Calculated properties

| Compound | Symmetry | Functional | Result |
|---|---|---|---|
| BaSr2Zn3Si3 | P-6m2 | r2SCAN meta-GGA | cell volume (Z = 1) 223.8 Å³ |
| W2MoSi6 | C222, #21 | RPBE | unit cell volume 246.6 Å³; number of formula units Z 2 |
| Pb2Tm2Te3S2 | R-3m, #166 | r2SCAN meta-GGA | cell volume V (hexagonal axes) 797.3 Å³; number of atoms in the cell 27 |
| Pb6S5Se | P2/m, #10 | DFT (PBE) | conventional cell volume (Z = 1) 330.4 Å³ |
| InAlO3 | I4/mcm | MACE-MPA-0 (machine-learned potential) | conventional cell volume (20 atoms) 204.4 Å³ |
| AuHg2InTe4 | I-42m, #121 | r2SCAN meta-GGA | cell volume V 550.8 Å³; number of atoms in the cell 16 |
| CsGeTaS5 | P-1 | r²SCAN+rVV10 | volume of the unit cell 414.6 Å³; number of formula units Z 2 |
| Na2Li2V4SeS7 | Cm, #8 | DFT (PBEsol) | cell volume 487.1 Å³; number of formula units Z 2 |
| Sr2CuSb | I4/mmm, #139 | SevenNet-l3i5+D3(BJ) (machine-learned potential) | cell volume V (Z = 2) 232.3 Å³; volume per atom 29.04 Å³ |
| LiInTe2 | P3m1, #156 | r2SCAN meta-GGA | unit-cell volume 132.9 Å³; number of formula units Z 1; volume per atom 33.22 Å³ |
| PbSiC2 | P-4m2, #115 | r²SCAN+rVV10 | conventional cell volume 55.59 Å³; number of atoms in the cell 4 |
| L12 ScIn3 | - | LDA+U | unit cell volume (4 atoms) 85.09 Å³; volume per atom 21.27 Å³ |
| CsZn3ScTe5 | R3m, #160 | r2SCAN meta-GGA | cell volume (hexagonal axes) 950.7 Å³; number of formula units Z 3 |
| Mn2RuAl3 | P4/mmm, #123 | r²SCAN+rVV10 | unit cell volume (6 atoms) 80.79 Å³; volume per atom 13.46 Å³ |
| NbMoB2 | Amm2, #38 | SevenNet-0 (machine-learned potential) | unit cell volume 88.30 Å³; number of formula units Z 2 |
| Sr2Sc2O5 | C2/m, #12 | MACE-MPA-0 (machine-learned potential) | unit cell volume (Z = 2) 274.2 Å³ |
| SrAlGeH | P3m1, #156 | r2SCAN meta-GGA | cell volume 77.68 Å³; number of atoms in the cell 4 |
| Fe2Ge3 | R-3c, #167 | r2SCAN meta-GGA | cell volume (hexagonal axes) 466.5 Å³; number of atoms in the cell 30 |
| MgS | Cmc2_1, #36 | LAK | volume of the unit cell (Z = 4) 181.2 Å³ |
| Co2CuAl3 | Cmmm, #65 | DFT (PBEsol) | unit-cell volume (12 atoms) 141.4 Å³ |
| CuAgZnSiS4 | I-4 | r2SCAN meta-GGA | unit cell volume 308.1 Å³; number of formula units Z 2 |
| Ni2Al | P-3m1, #164 | SevenNet-0 (machine-learned potential) | unit cell volume (6 atoms) 69.33 Å³ |
| V2Co3Ga | Cmmm, #65 | r2SCAN meta-GGA | unit cell volume 143.9 Å³; number of atoms in the cell 12 |
| LiCuZnIn2Te5 | P1, #1 | r²SCAN+rVV10 | unit-cell volume 304.9 Å³; number of formula units Z 1 |